Computed values

Crystal; Symmetry; Case; Method; Remark; Result
HfNiAu; I4mm; -; DFT (r2SCAN); -; "small-sphere absorption in water over the 400–700 nm range 8.1 μm²/μm³; small-sphere absorption in water over the 700–1350 nm range 6.3 μm²/μm³"
Ag4Zn2InGa; Cmmm; -; DFT (r2SCAN); -; lowest zone-center optical phonon frequency (negative if imaginary) 27.07 cm⁻¹
ZnHg4Se5; I-4; -; DFT (PBEsol); -; ΔHf -0.3 eV/atom
Yb3Si5 on SiGe(001); -; -; DFT (r2SCAN); -; specific interface energy γi 0.57 J m⁻²
LaIr2B2C (100) surface; I4/mmm; 5.8 Å thick; v2-sregTM; -; density of states within about 0.2 eV of the Fermi energy 0.402 states/eV per atom
WMo3N6; P63/mcm; -; DFT (r2SCAN); -; "calculated density 8.62 g/cc; decomposition energy ΔEd (compound minus competing phases) -38 meV/atom; energy of cohesion 5.93 eV/atom; Fermi-level density of states 0.02 per eV per atom"
La4SiO8; Pnma; interstitial La; r2SCAN with HSE06 band edges; further charges may be stable; "unpaired-electron count n_unp at a net charge of +4 1; unpaired-electron count n_unp at a net charge of +3 0.00; unpaired-electron count n_unp at a net charge of +2 1; unpaired-electron count n_unp at a net charge of +1 2"
Ni2CuSi4; R-3m; -; DFT (r2SCAN); -; cell volume per atom 13 Å³/atom